Simulation summary

[GGA-PBEsol] Al1 Co1 Mo1 Ni1 (space group Pmmm) (remark: another spin order may be lower): magnetic moment = 1.28 μB per formula unit
[r2SCAN+rVV10] P2 Sn1 Te1 Zn2 (space group I-4m2): net magnetisation per formula unit = 0.00 μB
[r²SCAN] MoRuP (space group Pnma): net moment per formula unit = 0.00 μB
[r²SCAN] Sb3 Te2 (space group R-3m): net moment per formula unit = 0.00 μB
[r²SCAN] MoNi3 (space group R-3m) (remark: another spin order may be lower): net moment per formula unit = 1.60 μB
[r²SCAN] SrSbI (space group P4/nmm): total spin moment = 0.00 μB/formula unit
[r²SCAN] Ga3 O6 Sc1 (space group Pna2_1): total spin moment per formula unit = 0.00 μB
[r²SCAN] O6 Sb1 Sn2 V1 (space group Pmm2) (remark: another spin order may be lower): total spin moment = 0.81 μB per formula unit